Calculated properties

With r²SCAN, we obtain for GeSi3(101) (P-4m2) (terminated by 2 Si over GeSi, from the bulk band edges) a surface electron affinity (EA) of 4.31 eV.